Calculations on triclinic Hf₃Ni₄As₄ in No. 1 with r2SCAN+SOC yield a density of states within about 0.4 eV of the Fermi level of 0.322 states/eV per atom.